formula; symmetry; functional; remark; total spin moment [μB per formula unit]
Mn₂SbCl; P6̄m2; PBE+rVV10L; -; 0.00
LuCu4In; F-43m; r2SCAN; -; 0.00
K₄Cu₃O₆; C2/m; r2SCAN; -; 1.00
MgTiF₆; Fm3̄m; HSE06; -; 0.00
TlSbVO4; P4322; r2SCAN; -; 0.00
Tm₂Cr₂O₇; P2₁; r²SCAN+U; "4f moments left out; the magnetic order is undecided"; 4.00
TbPt2Al; Pnma; PBE; 4f moments left out; 0.00
DyAl; Pm-3m; PBEsol+U; other calculations of this phase find no net moment; 4.62
BaCa₂RhIn; P4/mmm; r2SCAN; -; 0.96
CsLaF₄; P4/mmm; r²SCANh; -; 0.00
La2CrO5; Pnma; r²SCAN+U; -; 0.00
Sc₂AsS; R3̄m; r2SCAN; -; 0.00
Np₃Se₅; Pnma; r2SCAN; -; 11.00
vaterite CaCO₃ (Ama2 model); -; r2SCAN; -; 0.00
CsCl-type CoSi; -; WC; -; 0.45
CrV2MoN5; P63mc; r2SCAN; -; 0.00